Computed values

Compound & Symmetry & Method & Result \\
\hline
SiF4 & Fdd2 & vdW-DF2 & unit cell volume (Z = 8) 610.1 Å³ \\
orthorhombic SrFe2As2 & Fmmm & GGA-PBE & conventional cell volume (20 atoms) 379.0 Å³ \\